DFT results

With r2SCAN, harmonic, at constant volume, we obtain for BC2P [I-42d] a r2SCAN harmonic phonon heat capacity at 298 K of 42.8 J/(mol K).